Simulation summary

Compound; Symmetry; Functional; Remark; Result
Cu₉Te (copper telluride); P4/nmm; r²SCAN; -; total spin moment 0.00 μB/formula unit
TiFeSn3; Cmce; PBE; another spin order may be lower; net magnetic moment 2.14 μB per formula unit
NaOsBr₅ (sodium osmium bromide); C2/c; r2SCAN+rVV10; -; magnetic moment per formula unit 0.00 μB
NaCu3S; P4/nmm; r2SCAN+rVV10; -; total magnetic moment 0.00 μB per formula unit
intermetallic LaCdTl; P-62m; r²SCAN; -; net moment 0.00 μB/formula unit
intermetallic MnCo₆Al₅; Cmmm; r²SCAN; -; net magnetic moment 0.00 μB per formula unit
AcIr2As; P6222; r²SCAN; -; net moment 0.00 μB/formula unit
CuP₂ (copper phosphide); Pa-3; r²SCAN; -; total spin moment 0.00 μB per formula unit
SmTe; P63/mmc; LDA; another spin order may be lower; net moment per formula unit 5.99 μB
Ba₂INi₂O₁₂Te; C2; r2SCAN+U; -; magnetic moment 3.00 μB per formula unit
Cu₆IO₈Y; Fm-3m; r²SCAN; the magnetic order is undecided; magnetic moment per formula unit 4.0 μB
OsSe₆ (osmium selenide); P-1; r2SCAN+rVV10; -; net magnetic moment per f.u. 0.00 μB
Sr₃Bi₂Nb₃O₁₄ (strontium bismuth niobium oxide); P-1; r²SCAN; the magnetic order is undecided; total spin moment per formula unit 1.00 μB
Al₅C₃N; P6₃mc; r²SCAN; -; magnetic moment 0.00 μB/formula unit
AsTe; Fm-3m; r²SCAN; -; total spin moment 0.00 μB per formula unit
NiPdTe (nickel palladium telluride); P4/nmm; r²SCAN; -; magnetic moment 0.00 μB/formula unit
Mg4ZnSe5; P21; r²SCAN; -; net magnetic moment 0.00 μB per formula unit
CdOI2; C2/c; r2SCAN+rVV10; -; magnetic moment per formula unit 0.00 μB
BiClMnSe₂; C2/m; r2SCAN+rVV10; -; net moment per formula unit 0.00 μB
intermetallic Hf₃Ga; P6₃/mmc; r²SCAN; -; total spin moment per formula unit 0.00 μB
WPt8Cu; I4/mmm; r²SCAN; -; net magnetic moment 0.00 μB per formula unit
C₂Cs₂I₂K₂Pt; C2/m; r2SCAN+rVV10; -; net magnetic moment per f.u. 0.00 μB
Pd₉Ni₂Te (palladium nickel telluride); P4/mmm; r²SCAN; another spin order may be lower; net magnetic moment 3.7 μB/formula unit
CoNiZnGe (cobalt nickel zinc germanide); F-43m; BEEF-vdW; -; magnetic moment 0.91 μB per formula unit